Simulation summary

We ran PET-MAD-S 1.6 (machine-learned potential) on Al12As9Sb2P (space group Pm) and found that its unit cell volume is 569.7 Å³, its number of formula units Z is 1 and its volume per atom is 23.74 Å³.
When wurtzite ZnTe (space group P6_3mc) is calculated with GGA-PBEsol, the unit cell volume is 111.0 Å³ and the number of atoms in the cell is 4.
We ran r2SCAN+rVV10 on Hf1 P2 S6 (space group R3) and found that its volume of the conventional unit cell (hexagonal axes, Z = 3) is 627.8 Å³.
When Fe2 Ge2 La1 (space group I4/mmm) is calculated with r²SCAN, the unit cell volume (10 atoms) is 183.2 Å³.
We ran AM05 on ordered In0.6Al0.4As0.2Sb0.8 (space group R3m) and found that its volume of the unit cell (hexagonal axes) is 940.6 Å³ and its number of atoms in the cell is 30.
When Cd2 Mg1 Sb2 (space group P-3m1) is calculated with MACE-MPA-0 (machine-learned potential), the volume of the unit cell is 137.9 Å³ and the number of formula units Z is 1.
When Ba2AuScO4 (space group P4/mmm) is calculated with r²SCAN, the unit cell volume (Z = 1) is 141.9 Å³.
When P3 Y1 Zn3 (space group P6_3/mmc) is calculated with r²SCAN, the cell volume (14 atoms) is 270.8 Å³.
When Ru1 Ta1 W2 (space group Fm-3m) is calculated with r2SCAN+SOC, the cell volume is 251.3 Å³ and the number of atoms in the cell is 16.
We ran r2SCAN+rVV10 on Mo1 Se1 Te1 (space group R3m) and found that its volume of the unit cell (hexagonal axes) is 207.6 Å³ and its number of formula units Z is 3.
We ran GGA-PBEsol on Au2 In2 Sb1 Sn1 (space group Amm2) and found that its unit cell volume is 583.6 Å³ and its number of formula units Z is 4.
We ran PET-OMAD-S (machine-learned potential) on Cu1 Ga1 Y2 (space group Fm-3m) and found that its cell volume V (16 atoms) is 339.9 Å³.
When C1 N4 Si2 (space group Aea2) is calculated with r²SCAN, the unit cell volume (28 atoms) is 368.2 Å³.
We ran GGA-PBE on Be1 O4 S1 (space group P3_121) and found that its unit cell volume (Z = 3) is 201.4 Å³.
We ran HSE on ordered Hf0.75Ti0.25O2 (space group I-42m) and found that its unit cell volume is 261.0 Å³ and its number of atoms in the cell is 24.
We ran PET-OMat-S (machine-learned potential) on Cd6 Mg1 S8 Zn1 (space group P-42m) and found that its unit cell volume is 399.1 Å³ and its number of formula units Z is 1.
We ran TM on Mg2 N4 Si1 Ti1 (space group Pmn2_1) and found that its unit cell volume (16 atoms) is 183.6 Å³.
We ran r²SCAN on PbMg24Zn7O32 (space group Pm-3m) and found that its volume of the conventional unit cell (Z = 1) is 624.0 Å³ and its volume per atom is 9.750 Å³.
When V3TaNb2C6 (space group P-6) is calculated with MACE-MPA-0 (machine-learned potential), the cell volume V (Z = 1) is 136.8 Å³.
When C1 O8 Si3 (space group C2/m) is calculated with GGA-PBEsol, the unit cell volume (24 atoms) is 183.9 Å³.
We ran CHGNet 0.3.0 (machine-learned potential) on Fe1 Nb1 O2 Se2 (space group Cmmm) (remark: not the ground state) and found that its cell volume V (12 atoms) is 197.1 Å³.
When C2 Ta2 Zr1 (space group R3m) is calculated with r²SCAN, the volume of the unit cell (hexagonal axes) is 203.7 Å³ and the number of formula units Z is 3.
We ran GGA-PBEsol on MnThN3 (space group Pm-3m) and found that its unit cell volume is 53.25 Å³ and its number of atoms in the cell is 5.
We ran PBE+U on F9 Ni2 O3 V2 (space group C2) and found that its cell volume (32 atoms) is 441.0 Å³.
We ran r²SCAN on O3 Rb1 Tc1 (space group P-1) and found that its unit-cell volume (10 atoms) is 191.5 Å³.
We ran GGA-PBEsol on ordered In2SSe0.5Te1.5 (space group Imm2) and found that its unit cell volume is 514.9 Å³, its number of atoms in the cell is 20 and its volume per atom is 25.75 Å³.
We ran GGA-PBEsol on Al1 O2 Pd1 (space group R-3m) and found that its unit cell volume (hexagonal axes) is 123.7 Å³ and its number of atoms in the cell is 12.
When Cr1 Ge1 Ta1 (space group P-62m) is calculated with r²SCAN, the unit-cell volume is 137.0 Å³ and the number of atoms in the cell is 9.
We ran EAM (force field) on Co1 Cu3 Fe2 (space group Pm) and found that its unit-cell volume (6 atoms) is 71.79 Å³ and its volume per atom is 11.97 Å³.
We ran r2SCAN+U on Ba1 Ni1 O4 Y1 (space group C2/m) and found that its unit cell volume (Z = 8) is 749.3 Å³.
When Cr2OF5 (space group C2) is calculated with r2SCAN+U+rVV10, the unit-cell volume (Z = 2) is 175.4 Å³ and the volume per atom is 10.96 Å³.
When AlHCl (space group I4/mmm) is calculated with PET-MAD-S 1.6 (machine-learned potential), the volume of the conventional unit cell is 300.4 Å³, the number of atoms in the cell is 12 and the volume per atom is 25.04 Å³.